Formula; Space group; Method; Remark; Frequency of the most unstable phonon mode [cm⁻¹]
BiBaO3; Imma; r2SCAN; has imaginary modes; -446